Computed values

## monoclinic Ca6SeS5 in C2/m, No. 12
r2SCAN results
elastic constant (C11): 113 GPa
elastic constant (C12): 29.8 GPa
elastic constant (C13): 36.3 GPa
elastic constant (C22): 113 GPa
elastic constant (C23): 36.2 GPa
elastic constant (C33): 106 GPa

## orthorhombic Ta4NbMo in Amm2, No. 38
r2SCAN results
density: 14.38 g/cm³
mean distance to the nearest neighbour: 2.781 Å
lattice constant a: 4.664 Å
lattice constant b: 3.267 Å
lattice constant c: 13.83 Å
mean distance from Nb to its 8 nearest neighbours: 2.829 Å

## 2H-MoS2, sulfur divacancy (Vac_S–Vac_S)
r2SCAN results
binding energy (positive if they attract) (v_S(0) + v_S(0) → v_S–v_S(0)): 0.07 eV
binding energy (positive if they attract) (v_S(-1) + v_S(0) → v_S–v_S(-1)): 0.13 eV

## Ti4CuN2 in Cmcm
r²SCAN+rVV10 results
density: 5.63 g/cm³
energy above competing phases: -2 meV/atom
cohesive energy: 6.07 eV/atom
states at Fermi level: 0.48 per eV per atom

## tetragonal MnCoGa2 in P4/mmm, No. 123
r²SCAN + SOC results
orbital moments (spins along c, Co): 0.055 μB
orbital moments (spins along a, Co): 0.077 μB

## orthorhombic Sc6CoRh2 in Fmmm, No. 69
r2SCAN results
resistivity times mean free path along worst axis: 25.2 ×10⁻¹⁶ Ω m²
spin polarisation of current: 67 %

## orthorhombic Fr3PaSe4 in Cmmm, No. 65
r²SCAN+rVV10 results
mean electron effective mass: 6.50 m_e

## monoclinic TiFe2Pt8 in C2/m, No. 12
r2SCAN results
site moments (Ti): -0.23 μB
site moments (Fe): 3.42 μB

## orthorhombic Rb2KCdF5 in Immm, No. 71
r2SCAN results
energy above hull: 55 meV/atom
cohesive energy: 3.61 eV/atom
density: 3.87 g/cm³

## InGa5P3Bi3 in P3m1
MACE-MPA-0 (machine-learned potential) results
lowest optical phonon at the zone centre (negative if imaginary): 19.52 cm⁻¹

## Fm-3m Pt(111) grown on Pnma TiSi(001)
r²SCAN+rVV10 results
work of separation: 4.89 J/m²
shortest distance across: 2.24 Å
contact potential: 1.87 eV

## tetragonal AgTl5 in I4/mcm, No. 140
r2SCAN results
elastic constant C33: 49.03 GPa
elastic constant C44: 4.03 GPa
Poisson's ratio (Hill average): 0.435
longitudinal speed of sound in a polycrystal: 1.887 km/s
transverse speed of sound in a polycrystal: 0.641 km/s
elastic Debye temperature: 70.81 K